According to r2SCAN, Co5PdPt2 [I4/mmm] has a Co-projected spin moment magnitude from a calculation with spin-orbit coupling of 2.11 Bohr magnetons, a Pd-projected spin moment magnitude from a calculation with spin-orbit coupling of 0.34 Bohr magnetons, a Pt-projected spin moment magnitude from a calculation with spin-orbit coupling of 0.38 Bohr magnetons and a total spin moment (SOC included) of 10.96 μB per formula unit.